MgO$_{18}$Sr$_6$W$_4$ (P1, no. 1); r2SCAN+U; energy above hull: 110 meV/atom; density: 6.24 g/cm³